Simulation summary

Compound, Symmetry, Functional, Result
Sc3CrN4, "P2/c, No. 13", DFT-PBEsol, unit-cell volume 166.4 Å³; number of formula units Z 2; volume per atom 10.40 Å³
ZrTiGe2, "Amm2, No. 38", PET-MAD-S 1.6 (machine-learned potential), unit-cell volume (8 atoms) 140.2 Å³
Sc2OSe2, Pnma, DFT-HSE06, unit-cell volume 394.0 Å³; number of formula units Z 4
rock-salt LaP, "Fm-3m, No. 225", DFT-PBEsol, unit-cell volume 213.2 Å³; number of formula units Z 4